Calculated properties

Al2WO6 (P-31m), hole carriers | HSE06 with spin–orbit coupling | largest ratio of power factor to scattering time at 300 K with a thermopower of at least 100 μV/K in magnitude: 7.1 ×10¹⁰ W/(m K² s)
Li2O(111) (Fm-3m)/GeSb2Te4(0001) (R-3m) | r2SCAN+rVV10 | separation work: 0.29 J/m² | shortest interatomic distance across the interface: 2.87 Å | interface dipole barrier: -0.54 eV
Ca3MgAg2 (P4/mmm), (101) surface, 10.4 Å film | r²SCAN | E_vac − EF: 3.20 eV
LaAlIrO6 (P-31c) | r²SCAN | ⟨q_Bader⟩(La): 2.30 e | ⟨q_Bader⟩(Al): 2.59 e | ⟨q_Bader⟩(Ir): 2.29 e | ⟨q_Bader⟩(O): -1.20 e
Ba8PtAgAu2 (P2/m) | r²SCAN | ⟨q_Bader⟩(Ba): 0.92 e | ⟨q_Bader⟩(Pt): -2.04 e | ⟨q_Bader⟩(Ag): -1.65 e | ⟨q_Bader⟩(Au): -1.83 e
ordered Hf0.5Zr0.5O2 (Pc), vacancy–W complex (Va_O–W_Hf), ordered alloy structure | PBE0 | pair binding energy (energy released on pairing) for W_Hf (q = +2) + Va_O (q = +2) → (W_Hf-Va_O) (q = +4): 0.18 eV | pair binding energy (energy released on pairing) for W_Hf (q = +1) + Va_O (q = +2) → (W_Hf-Va_O) (q = +3): 0.25 eV | pair binding energy (energy released on pairing) for W_Hf (q = 0) + Va_O (q = +2) → (W_Hf-Va_O) (q = +2): 0.44 eV | pair binding energy (energy released on pairing) for W_Hf (q = 0) + Va_O (q = +1) → (W_Hf-Va_O) (q = +1): 0.79 eV | pair binding energy (energy released on pairing) for W_Hf (q = 0) + Va_O (q = 0) → (W_Hf-Va_O) (q = 0): 0.87 eV | pair binding energy (energy released on pairing) for W_Hf (q = -2) + Va_O (q = 0) → (W_Hf-Va_O) (q = -2): 1.52 eV
La8CoRuRh2 (P2/m), (001) surface, terminated by 2 La, with 2 Rh beneath | r²SCAN | E_vac − EF: 2.48 eV
LiGaSTe (P3m1) | r2SCAN+D3(BJ) | enthalpy of formation: -0.48 eV per atom